{"formula": "Ni7Sr9O21", "sg": "R-3c, no. 167", "xc": "r2SCAN+U", "root-mean-square displacement of strontium along the c axis at 298 K [Å]": 0.085, "rms vibrational amplitude of strontium in a direction perpendicular to c at 298 K [Å]": 0.078, "root-mean-square displacement of nickel along the c axis at 298 K [Å]": 0.070, "rms vibrational amplitude of nickel in a direction perpendicular to c at 298 K [Å]": 0.072, "root-mean-square displacement of oxygen along the c axis at 298 K [Å]": 0.084, "rms vibrational amplitude of oxygen in a direction perpendicular to c at 298 K [Å]": 0.090}
{"formula": "NiFeTa4", "sg": "P4/mcc, no. 124", "xc": "r2SCAN", "E_form [eV per atom]": -0.14}
{"formula": "Cr3NiO6", "sg": "I41/amd, no. 141", "xc": "r2SCAN+U", "density ρ [g/cm³]": 4.78, "decomposition energy (negative if stable) [meV per atom]": 79, "Fermi-level density of states [per eV per atom]": 0.08}
{"formula": "Pt3In", "sg": "P63/mmc", "xc": "r2SCAN", "CIE L*": 84, "a* value": -2, "b* value": 2, "C*": 3}